| compound | symmetry | system | theory | specific surface energy [J m⁻²] |
|---|---|---|---|---|
| rhombohedral As1 Li2 S4 Sc3 (01-18) surface | R-3m | - | r2SCAN | 0.51 |
| Tm6Ni2Hg | Immm | (100) surface, no spin | r2SCAN | 1.18 |
| orthorhombic Mg2 N3 Sb1 (010) surface | Imm2 | - | r2SCAN | 1.61 |
| triclinic Co1 In2 (11-1) surface | P-1 | terminated by In over Co | r2SCAN | 0.77 |
| hexagonal Al2 Mn1 Si1 (10-10) surface | P63/mmc | - | r2SCAN | 1.46 |
| orthorhombic Au2 Cu6 Pd4 Y1 (013) surface | Immm | - | r2SCAN | 1.51 |
| tetragonal Bi1 Th1 (110) surface | P4/nmm | - | optB86b-vdW | 0.72 |
| barium monoferrite (BaFe2S4) | I4/m | (100) surface | r2SCAN | 0.24 |